Compound	Symmetry	Theory	Layer thickness between outermost nuclei [Å]	Layer spacing in the crystal [Å]	Shortest contact between layers [Å]
C12H10Li2N4O10	P21/m	r2SCAN+rVV10	8.97	8.25	2.08
AuSbSe	Pc	r2SCAN+rVV10	1.86	4.18	3.32